First-principles data

Calculations on tetragonal TiV3Mn8 (P-4m2, tetragonal) with PET-OMat-S (machine-learned potential) yield a conventional cell volume (12 atoms) of 144.4 Å³ and a volume per atom of 12.03 Å³.
With HSE06 hybrid DFT, we obtain for tetragonal LaIrGa5 (P4/mmm, tetragonal) a conventional cell volume of 136.5 Å³, a number of formula units Z of 1 and a volume per atom of 19.50 Å³.
Calculations on tetragonal TaTi3C2N2 (I4/mmm, tetragonal) with r2SCAN meta-GGA yield a conventional cell volume of 161.4 Å³ and a number of atoms in the cell of 16.
With HSE06 hybrid DFT, we obtain for tetragonal BaTiWN4 (I-4, tetragonal) a conventional cell volume of 270.9 Å³, a number of formula units Z of 2 and a volume per atom of 19.35 Å³.
With SevenNet-l3i5 (machine-learned potential), we obtain for cubic Heusler Mn3Ge (Fm-3m) a conventional cell volume of 187.9 Å³ and a number of formula units Z of 4.
Calculations on hexagonal RbMnVO4 (P63, hexagonal) with GGA-PBE yield a conventional cell volume (14 atoms) of 259.6 Å³.
Calculations on orthorhombic BaMgIn2Ge (Imm2, orthorhombic) with optB86b-vdW yield a conventional cell volume (10 atoms) of 273.0 Å³ and a volume per atom of 27.30 Å³.
With PET-OMat-S (machine-learned potential), we obtain for Pb2SSe (P4/nmm) a conventional cell volume (8 atoms) of 228.7 Å³.
Calculations on alpha-zirconium monosilicide with PBE+D3 yield a conventional cell volume of 137.3 Å³ and a number of atoms in the cell of 8.
Calculations on monoclinic Au3Ni4 (C2/m, monoclinic) with r2SCAN meta-GGA yield a conventional cell volume (14 atoms) of 190.9 Å³ and a volume per atom of 13.64 Å³.
With GGA-PBEsol, we obtain for cubic LiZnAuSn (F-43m, cubic) a conventional cell volume of 274.9 Å³ and a number of atoms in the cell of 16.
Calculations on trigonal ScAlN2 (P-3m1, trigonal) with GGA-PBEsol yield a conventional cell volume of 117.1 Å³, a number of atoms in the cell of 12 and a volume per atom of 9.757 Å³.
With r2SCAN meta-GGA, we obtain for rhombohedral AgMgVO4 (R-3, rhombohedral) a conventional cell volume (hexagonal axes) of 577.5 Å³ and a number of atoms in the cell of 42.
With r2SCAN+U, we obtain for monoclinic iron(II) chloride (C2/m, monoclinic) a conventional cell volume of 137.4 Å³, a number of atoms in the cell of 6 and a volume per atom of 22.90 Å³.
Calculations on cubic CaPtSn (F-43m, cubic) with r2SCAN meta-GGA yield a conventional cell volume (12 atoms) of 292.7 Å³.
With PET-OMat-S (machine-learned potential), we obtain for hexagonal Ca3CuIn3Si2 (P-62m, hexagonal) a conventional cell volume of 205.3 Å³, a number of atoms in the cell of 9 and a volume per atom of 22.82 Å³.
With PET-OMAD-S (machine-learned potential), we obtain for orthorhombic RuMo3Si8 (Cmmm, orthorhombic) a conventional cell volume (Z = 2) of 357.2 Å³.
Calculations on CrB-type YSi (Cmcm) with r2SCAN meta-GGA yield a conventional cell volume (Z = 4) of 173.8 Å³.
With r2SCAN meta-GGA, we obtain for LuAgF4 (I4/mcm) a conventional cell volume of 333.8 Å³ and a number of atoms in the cell of 24.
With HSE06 hybrid DFT, we obtain for tetragonal LaPt5P (P4/mmm, tetragonal) a conventional cell volume of 119.6 Å³ and a number of formula units Z of 1.
With revTPSS, we obtain for L12 FeNi3 a conventional cell volume (4 atoms) of 42.40 Å³ and a volume per atom of 10.60 Å³.
With r2SCAN meta-GGA, we obtain for cubic yttrium oxide fluoride (F-43m, cubic) a conventional cell volume (Z = 4) of 155.9 Å³ and a volume per atom of 12.99 Å³.
With r2SCAN meta-GGA, we obtain for orthorhombic TiNb3C4 (Cmmm, orthorhombic) a conventional cell volume (Z = 2) of 175.8 Å³.
With r2SCAN+U+rVV10, we obtain for triclinic Tl3WI2Br6 (P-1, triclinic) a conventional cell volume of 424.8 Å³ and a number of atoms in the cell of 12.